Computed values

When TiAu4Zn (C2/m) is calculated with r²SCAN, the ⟨V_Bader⟩(Ti) is 9.7 Å^3, the ⟨V_Bader⟩(Au) is 19.7 Å^3 and the ⟨V_Bader⟩(Zn) is 11.4 Å^3.

We ran r²SCAN+rVV10 on Hf4Fe2Bi5 (P2/m) and found that its ⟨V_Bader⟩(Hf) is 16.7 Å^3, its ⟨V_Bader⟩(Fe) is 15.8 Å^3 and its ⟨V_Bader⟩(Bi) is 39.8 Å^3.

When gadolinium pyrogermanate (Gd2Ge2O7) (P1) is calculated with r²SCAN, the ⟨V_Bader⟩(Gd) is 14.4 Å^3, the ⟨V_Bader⟩(Ge) is 7.8 Å^3 and the ⟨V_Bader⟩(O) is 14.2 Å^3.

When Mg2CuAuAs2 (Pm) is calculated with r²SCAN, the ⟨V_Bader⟩(Mg) is 6.1 Å^3, the ⟨V_Bader⟩(Cu) is 17.3 Å^3, the ⟨V_Bader⟩(Au) is 27.4 Å^3 and the ⟨V_Bader⟩(As) is 27.1 Å^3.